Simulation summary

Bi2ZnB2O7 (space group Pba2)
functional: r²SCAN
energy separation between the two highest valence bands: 0.00 eV

orthorhombic Zr<sub>2</sub>Co<sub>3</sub>Si<sub>5</sub> (space group Ibam)
functional: r²SCAN
4d-projected electron count per Zr site in the occupied bands: 3.2
Zr 4d-band center vs. E<sub>F</sub> (occupied states): -2.95 eV
3d-projected electron count per Co site in the occupied bands: 8.1
Co 3d-band center vs. E<sub>F</sub> (occupied states): -2.29 eV
3p-projected electron count per Si site in the occupied bands: 2.9
Si 3p-band center vs. E<sub>F</sub> (occupied states): -4.53 eV